BiSc3S6 (P21/m), holes | HSE06 + SOC | S (900 K, doping 1e+18 cm⁻³) 670 μV/K | S (900 K, doping 1e+19 cm⁻³) 472 μV/K | S (900 K, doping 1e+20 cm⁻³) 278 μV/K | S (900 K, doping 1e+21 cm⁻³) 113 μV/K
Ti4ZnSiN2 (P-6m2) | DFT-r2SCAN | formation energy from the elements -1.22 eV per atom
AgCu₂Se₃ (Cc, monoclinic) | DFT-r2SCAN | formation energy from the elements -0.11 eV per atom
ordered In₀.₅Ga₁.₅O₃ (P3̄m1, trigonal) | DFT-r2SCAN | calculated bandgap energy 2.52 eV; vs experimental value: In0.5Ga1.5O3 (alloy): band gap = 4.55 eV (film)